First-principles data

Calculations on L10 NiCu with r²SCAN yield a cell volume V (Z = 1) of 21.78 Å³ and a volume per atom of 10.89 Å³.
With r²SCAN, we obtain for La4Sb3 (space group I-43d) a cell volume V of 919.2 Å³ and a number of formula units Z of 4.
Calculations on tetragonal TaNb7 (space group I4/mmm) with r²SCAN yield a cell volume V of 288.6 Å³, a number of formula units Z of 2 and a volume per atom of 18.04 Å³.
Calculations on monoclinic Co2AgCu3 (space group Pm) with GGA-PBEsol yield a cell volume V (6 atoms) of 71.84 Å³.
Calculations on orthorhombic Ba3SnO4 (space group Amm2) with GGA-PBEsol yield a cell volume V of 314.2 Å³ and a number of formula units Z of 2.
With r2SCAN+U, we obtain for triclinic Ag3V2O8 (space group P-1) a cell volume V of 174.2 Å³ and a number of atoms in the cell of 13.
Calculations on monoclinic Ca2Mn3O8 (space group C2/m) with r²SCAN yield a cell volume V of 297.7 Å³, a number of formula units Z of 2 and a volume per atom of 11.45 Å³.
With MACE-MPA-0 (machine-learned potential), we obtain for Sr2HfTiO6 (space group P4/mmm) a cell volume V (10 atoms) of 132.1 Å³.
With PET-OMat-S (machine-learned potential), we obtain for monoclinic Ag2Al (space group P21/m) a cell volume V of 102.1 Å³ and a number of formula units Z of 2.
With GGA-PBEsol, we obtain for tetragonal In2Al5Sb7 (space group I-4m2) a cell volume V (28 atoms) of 857.5 Å³ and a volume per atom of 30.63 Å³.
With HSE06+D3, we obtain for tetragonal ZrNF (space group P4/nmm) a cell volume V of 79.92 Å³ and a number of formula units Z of 2.
Calculations on trigonal TaNb3S8 (space group P-3m1) with rVV10 yield a cell volume V (12 atoms) of 239.6 Å³.
Calculations on orthorhombic PbHfO3 (space group Pnma) with r²SCAN yield a cell volume V of 299.6 Å³, a number of atoms in the cell of 20 and a volume per atom of 14.98 Å³.
With r²SCAN, we obtain for triclinic Na2Ca(CO3)2 (space group P1) a cell volume V (Z = 1) of 133.4 Å³.
Calculations on alpha-Li3BO3 with r²SCAN yield a cell volume V (Z = 4) of 246.4 Å³.
With PET-MAD-S 1.6 (machine-learned potential), we obtain for tetragonal Sc4AgZn (space group P4/mmm) a cell volume V of 128.4 Å³ and a number of atoms in the cell of 6.
Calculations on cubic double perovskite Ba2ZnWO6 with r²SCAN yield a cell volume V (40 atoms) of 536.8 Å³ and a volume per atom of 13.42 Å³.
Calculations on triclinic Sr3Bi4CdO12 (space group P1) with HSE06 yield a cell volume V (Z = 1) of 301.2 Å³ and a volume per atom of 15.06 Å³.
With GGA-PBEsol, we obtain for Pd2Al (space group Fm-3m) a cell volume V (12 atoms) of 189.7 Å³.
With r²SCAN, we obtain for fcc Ni a cell volume V (4 atoms) of 42.07 Å³.
With r2SCAN+U, we obtain for orthorhombic GeMoO5 (space group Cmcm) a cell volume V of 336.6 Å³ and a number of atoms in the cell of 28.
With r²SCAN, we obtain for tetragonal TaW4 (space group I4/m) a cell volume V (10 atoms) of 162.4 Å³.
With revPBE, we obtain for tetragonal ZrAu2 (space group I4/mmm) a cell volume V of 116.3 Å³ and a number of atoms in the cell of 6.
With HSE06, we obtain for tetragonal PbAgAsS4 (space group I-4) (remark: doubtful: two programs disagree under PBEsol) a cell volume V (14 atoms) of 417.0 Å³ and a volume per atom of 29.79 Å³.